DFT results

tetragonal Sr₄Mn₃O₈Cl₂ [I4/mmm] was studied in r2SCAN+U, where its maximum local spin magnetic moment μ_spin within a sphere equals 3.20 μB.

Within r2SCAN, rhombohedral V₄Cr₃ [R3̄m] is found to have a maximum local spin magnetic moment μ_spin within a sphere of 1.75 μB.

Within r2SCAN, tetragonal V₂RhPt [P4/mmm] is found to have a maximum local spin magnetic moment μ_spin within a sphere of 0.79 μB, a mean spin splitting ⟨ΔEs⟩ of the filled bands (topmost 1 eV) of 0.045 eV, an average spin splitting in the lowest 1 eV of unoccupied states of 0.029 eV and an energy of the most stable non-altermagnetic spin configuration with respect to the most stable altermagnetic one of 5.6 meV per magnetic atom.

orthorhombic CsMnPO₃F₃ [C222₁] was studied in r2SCAN+U, where its maximum local spin magnetic moment μ_spin within a sphere equals 3.25 μB, its mean spin splitting ⟨ΔEs⟩ of the filled bands (topmost 1 eV) equals 0.003 eV, its average spin splitting in the lowest 1 eV of unoccupied states equals 0.003 eV and its energy of the most stable non-altermagnetic spin configuration with respect to the most stable altermagnetic one equals 1.0 meV per magnetic atom.

monoclinic KFePt₃O₈ [Cm] was studied in r2SCAN, where its maximum local spin magnetic moment μ_spin within a sphere equals 3.80 μB.

Within r2SCAN, tetragonal Ta₅Mn₄P₄ [I4/m] is found to have a maximum local spin magnetic moment μ_spin within a sphere of 2.31 μB and an energy of the most stable non-altermagnetic spin configuration with respect to the most stable altermagnetic one of -120 meV per magnetic atom.

Within r2SCAN+rVV10, orthorhombic Cs₂HgTaBr₆ [Pmmn] is found to have a maximum local spin magnetic moment μ_spin within a sphere of 0.60 μB.

Within r2SCAN+rVV10, rhombohedral CrHf₃Te₈ [R3̄m] is found to have a maximum local spin magnetic moment μ_spin within a sphere of 3.10 μB.

cubic NbV₂Al [Fm3̄m] was studied in r2SCAN, where its maximum local spin magnetic moment μ_spin within a sphere equals 2.10 μB.

hexagonal Hf₂Co₃Al [P6₃/mmc] was studied in r2SCAN, where its maximum local spin magnetic moment μ_spin within a sphere equals 0.49 μB.

Within r2SCAN, Sr4RuNbO8 [Cmmm] is found to have a maximum local spin magnetic moment μ_spin within a sphere of 0.60 μB.

Within r2SCAN+U, monoclinic BiCuF₅ [C2/c] is found to have a maximum local spin magnetic moment μ_spin within a sphere of 0.80 μB, a mean spin splitting ⟨ΔEs⟩ of the filled bands (topmost 1 eV) of 0.084 eV, an average spin splitting in the lowest 1 eV of unoccupied states of 0.036 eV and an energy of the most stable non-altermagnetic spin configuration with respect to the most stable altermagnetic one of -0.1 meV per magnetic atom.